Computed values

| compound | symmetry | functional | result |
|---|---|---|---|
| Ni9Ga2Al | P4/mmm | r2SCAN meta-GGA | imaginary part of the interband dielectric function at 3 eV 9.3; imaginary part of the interband dielectric function at 5 eV 7.4 |
| RhPdGe | Pnma | r2SCAN meta-GGA | imaginary part of the interband dielectric function at 3 eV 12; imaginary part of the interband dielectric function at 5 eV 8.0 |
| Hf2Ni4GaAl | P-3m1 | r2SCAN meta-GGA | imaginary part of the interband dielectric function at 3 eV 16; imaginary part of the interband dielectric function at 5 eV 9.4 |
| Y2Au6Si3 | P-62m | r2SCAN meta-GGA | imaginary part of the interband dielectric function at 0.5 eV 68; imaginary part of the interband dielectric function at 0.75 eV 54; imaginary part of the interband dielectric function at 1 eV 44; imaginary part of the interband dielectric function at 1.25 eV 33; imaginary part of the interband dielectric function at 1.5 eV 28; imaginary part of the interband dielectric function at 2 eV 12 |
| YMg2Pt9 | P4/mmm | r2SCAN meta-GGA | imaginary part of the interband dielectric function at 3 eV 14; imaginary part of the interband dielectric function at 5 eV 7.8 |
| Y2Ni3PtP4 | P-4m2 | r2SCAN meta-GGA | imaginary part of the interband dielectric function at 3 eV 12; imaginary part of the interband dielectric function at 5 eV 8.6 |
| CuAlTiS4 | Imma | r2SCAN meta-GGA | imaginary part of the interband dielectric function at 0.5 eV 6.0; imaginary part of the interband dielectric function at 0.75 eV 5.6; imaginary part of the interband dielectric function at 1 eV 5.9; imaginary part of the interband dielectric function at 1.25 eV 10; imaginary part of the interband dielectric function at 1.5 eV 14; imaginary part of the interband dielectric function at 2 eV 8.5 |
| Zr2Ni2Ga | P4/mbm | r2SCAN meta-GGA | imaginary part of the interband dielectric function at 0.5 eV 64; imaginary part of the interband dielectric function at 0.75 eV 39; imaginary part of the interband dielectric function at 1 eV 35; imaginary part of the interband dielectric function at 1.25 eV 40; imaginary part of the interband dielectric function at 1.5 eV 27; imaginary part of the interband dielectric function at 2 eV 21 |
| ordered Hf0.5Zr0.5B2 | P6/mmm | r2SCAN meta-GGA | imaginary part of the interband dielectric function at 3 eV 14; imaginary part of the interband dielectric function at 5 eV 8.0 |
| BiSn4Te5 | I4/m | r2SCAN+rVV10 | imaginary part of the interband dielectric function at 3 eV 12; imaginary part of the interband dielectric function at 5 eV 1.8 |
| TaV2Sb | P4_2/mmc | r2SCAN meta-GGA | imaginary part of the interband dielectric function at 3 eV 18; imaginary part of the interband dielectric function at 5 eV 8.4 |
| Mg2AuZn6 | C2/m | r2SCAN meta-GGA | imaginary part of the interband dielectric function at 3 eV 15; imaginary part of the interband dielectric function at 5 eV 2.3 |
| BiSb2As | R3m | r2SCAN+rVV10 | imaginary part of the interband dielectric function at 0.5 eV 6.3; imaginary part of the interband dielectric function at 0.75 eV 20; imaginary part of the interband dielectric function at 1 eV 23; imaginary part of the interband dielectric function at 1.25 eV 23; imaginary part of the interband dielectric function at 1.5 eV 22; imaginary part of the interband dielectric function at 2 eV 31 |
| Zr3BiTe | P2_1/m | r2SCAN+rVV10 | imaginary part of the interband dielectric function at 3 eV 12; imaginary part of the interband dielectric function at 5 eV 9.4 |
| SrSc2Pt9 | R-3m | r2SCAN meta-GGA | imaginary part of the interband dielectric function at 3 eV 15; imaginary part of the interband dielectric function at 5 eV 5.4 |
| Ta5Cu | Cmmm | r2SCAN meta-GGA | imaginary part of the interband dielectric function at 0.5 eV 113; imaginary part of the interband dielectric function at 0.75 eV 62; imaginary part of the interband dielectric function at 1 eV 44; imaginary part of the interband dielectric function at 1.25 eV 38; imaginary part of the interband dielectric function at 1.5 eV 30; imaginary part of the interband dielectric function at 2 eV 20 |